First-principles data

Formula  Symmetry  measured  Theory  Result
La₂CoSb₄  P-4m2  -  r²SCAN+rVV10  hull distance 70 meV atom⁻¹; atomisation energy per atom 4.37 eV per atom; Fermi-level density of states 0.40 per eV per atom; band value of the electronic specific heat coefficient 6.65 mJ/(mol K²); mass density 7.07 g cm⁻³; formation energy with SOC -0.859 eV per atom
Hf2OsH2  I4/mmm  -  DFT (r2SCAN)  hull distance 0.0 meV atom⁻¹; atomisation energy per atom 5.76 eV per atom; Fermi-level density of states 0.12 per eV per atom; band value of the electronic specific heat coefficient 1.40 mJ/(mol K²); mass density 14.97 g cm⁻³; formation energy with SOC -0.663 eV per atom
Gd₂FeCoSi₂  P-4m2  -  DFT (r2SCAN)  hull distance 59 meV atom⁻¹; atomisation energy per atom 5.05 eV per atom; Fermi-level density of states 0.69 per eV per atom; band value of the electronic specific heat coefficient 9.72 mJ/(mol K²); mass density 7.47 g cm⁻³
L10 PdCd  -  -  DFT (r2SCAN)  hull distance 0.0 meV atom⁻¹; atomisation energy per atom 3.05 eV per atom; Fermi-level density of states 0.23 per eV per atom; band value of the electronic specific heat coefficient 1.10 mJ/(mol K²); mass density 10.75 g cm⁻³
Fe₂Ni₉Rh  P4/mmm  -  DFT (r2SCAN)  hull distance 18 meV atom⁻¹; atomisation energy per atom 4.79 eV per atom; Fermi-level density of states 0.89 per eV per atom; band value of the electronic specific heat coefficient 25.1 mJ/(mol K²); mass density 9.27 g cm⁻³
C40 NbSi₂  -  Sommerfeld coefficient = 3.45 mJ/(mol K²) (low-temperature specific heat), density = 5.7 g/cm³ (hexagonal, 298 K)  DFT (r2SCAN)  hull distance 0.0 meV atom⁻¹; atomisation energy per atom 5.79 eV per atom; Fermi-level density of states 0.34 per eV per atom; band value of the electronic specific heat coefficient 2.40 mJ/(mol K²); mass density 5.67 g cm⁻³
WMo3  P2/m  -  DFT (r2SCAN)  hull distance 4 meV atom⁻¹; atomisation energy per atom 6.21 eV per atom; Fermi-level density of states 0.51 per eV per atom; band value of the electronic specific heat coefficient 4.76 mJ/(mol K²); mass density 12.46 g cm⁻³; formation energy with SOC 0.005 eV per atom
ScMg₂Au₃  P4/mmm  -  DFT (r2SCAN)  hull distance 22 meV atom⁻¹; atomisation energy per atom 3.66 eV per atom; Fermi-level density of states 0.40 per eV per atom; band value of the electronic specific heat coefficient 5.64 mJ/(mol K²); mass density 10.44 g cm⁻³; formation energy with SOC -0.720 eV per atom
CaVOSe₂  C2/m  -  DFT (r2SCAN)  hull distance 98 meV atom⁻¹; atomisation energy per atom 4.82 eV per atom; Fermi-level density of states 0.14 per eV per atom; band value of the electronic specific heat coefficient 1.60 mJ/(mol K²); mass density 4.83 g cm⁻³
HfZr₂NiRh₂Al₃  Amm2  -  DFT (r2SCAN)  hull distance 1 meV atom⁻¹; atomisation energy per atom 5.74 eV per atom; Fermi-level density of states 0.49 per eV per atom; band value of the electronic specific heat coefficient 10.35 mJ/(mol K²); mass density 7.86 g cm⁻³; formation energy with SOC -0.843 eV per atom
Zr₃NbV₈  R3m  -  DFT (r2SCAN)  hull distance 64 meV atom⁻¹; atomisation energy per atom 5.02 eV per atom; Fermi-level density of states 1.53 per eV per atom; band value of the electronic specific heat coefficient 43.2 mJ/(mol K²); mass density 6.50 g cm⁻³
Y₅PtSe₄  I4/mmm  -  DFT (r2SCAN)  hull distance 56 meV atom⁻¹; atomisation energy per atom 5.51 eV per atom; Fermi-level density of states 0.53 per eV per atom; band value of the electronic specific heat coefficient 12.5 mJ/(mol K²); mass density 6.56 g cm⁻³; formation energy with SOC -1.869 eV per atom
ScMgCu₂Ga₂  P-3m1  -  DFT (r2SCAN)  hull distance 51 meV atom⁻¹; atomisation energy per atom 3.58 eV per atom; Fermi-level density of states 0.41 per eV per atom; band value of the electronic specific heat coefficient 5.76 mJ/(mol K²); mass density 5.81 g cm⁻³
PuBrCl  P3m1  -  r²SCAN+rVV10  hull distance 105 meV atom⁻¹; atomisation energy per atom 4.17 eV per atom; Fermi-level density of states 0.46 per eV per atom; band value of the electronic specific heat coefficient 3.24 mJ/(mol K²); mass density 6.99 g cm⁻³; formation energy with SOC -1.944 eV per atom
Sr₂Pd₂In  Immm  -  DFT (r2SCAN)  hull distance 26 meV atom⁻¹; atomisation energy per atom 3.52 eV per atom; Fermi-level density of states 0.46 per eV per atom; band value of the electronic specific heat coefficient 5.40 mJ/(mol K²); mass density 6.47 g cm⁻³
Ta₃VW₄  P4/mmm  -  DFT (r2SCAN)  hull distance 59 meV atom⁻¹; atomisation energy per atom 7.62 eV per atom; Fermi-level density of states 0.78 per eV per atom; band value of the electronic specific heat coefficient 14.72 mJ/(mol K²); mass density 16.99 g cm⁻³; formation energy with SOC -0.067 eV per atom
LaNiAs₂  P4/nmm  -  DFT (r2SCAN)  hull distance 71 meV atom⁻¹; atomisation energy per atom 4.58 eV per atom; Fermi-level density of states 0.83 per eV per atom; band value of the electronic specific heat coefficient 7.80 mJ/(mol K²); mass density 7.05 g cm⁻³
Mg₃Ni₄Al  P4/mmm  -  DFT (r2SCAN)  hull distance 45 meV atom⁻¹; atomisation energy per atom 3.67 eV per atom; Fermi-level density of states 0.39 per eV per atom; band value of the electronic specific heat coefficient 7.44 mJ/(mol K²); mass density 5.26 g cm⁻³
Ba₂SnTaO₆  I4/m  -  DFT (r2SCAN)  hull distance 136 meV atom⁻¹; atomisation energy per atom 6.01 eV per atom; Fermi-level density of states 0.21 per eV per atom; band value of the electronic specific heat coefficient 4.9 mJ/(mol K²); mass density 7.46 g cm⁻³; formation energy with SOC -2.773 eV per atom
RaMgGe  P4/nmm  -  DFT (r2SCAN)  hull distance 0.0 meV atom⁻¹; atomisation energy per atom 2.89 eV per atom; Fermi-level density of states 0.08 per eV per atom; band value of the electronic specific heat coefficient 0.57 mJ/(mol K²); mass density 5.86 g cm⁻³; formation energy with SOC -0.540 eV per atom
Y₂Co₃IrP₄  P-4m2  -  DFT (r2SCAN)  hull distance 37 meV atom⁻¹; atomisation energy per atom 5.34 eV per atom; Fermi-level density of states 0.29 per eV per atom; band value of the electronic specific heat coefficient 6.8 mJ/(mol K²); mass density 7.86 g cm⁻³; formation energy with SOC -1.032 eV per atom
Nb₆FeCu  I4/mmm  -  DFT (r2SCAN)  hull distance 96 meV atom⁻¹; atomisation energy per atom 5.81 eV per atom; Fermi-level density of states 0.96 per eV per atom; band value of the electronic specific heat coefficient 18.16 mJ/(mol K²); mass density 8.50 g cm⁻³
ZrTi₂GaC  P4/mmm  -  DFT (r2SCAN)  hull distance 96 meV atom⁻¹; atomisation energy per atom 5.77 eV per atom; Fermi-level density of states 0.44 per eV per atom; band value of the electronic specific heat coefficient 5.20 mJ/(mol K²); mass density 5.70 g cm⁻³
Zr₃Ir₂PtAl₃  P-62m  -  DFT (r2SCAN)  hull distance 9 meV atom⁻¹; atomisation energy per atom 6.37 eV per atom; Fermi-level density of states 0.41 per eV per atom; band value of the electronic specific heat coefficient 8.82 mJ/(mol K²); mass density 9.87 g cm⁻³; formation energy with SOC -1.054 eV per atom